DFT results

According to r2SCAN+rVV10, α-MoGe2(001)/orthorhombic Cu2CdGeS4(110) has a shortest interfacial contact distance of 2.37 angstrom and an interface dipole Δ of -0.63 eV. According to r2SCAN+rVV10, tetragonal YB4(001)/tetragonal NbP(001) has a shortest interfacial contact distance of 1.87 angstrom. According to r2SCAN+rVV10, fcc Al(100)/monoclinic Ga2O3(100) has a shortest interfacial contact distance of 1.87 angstrom and an interface dipole Δ of 0.415 eV. According to r2SCAN+rVV10, hexagonal Hf(0001)/rhombohedral Al2O3(0001) has a shortest interfacial contact distance of 2.23 angstrom and an interface dipole Δ of 1.46 eV.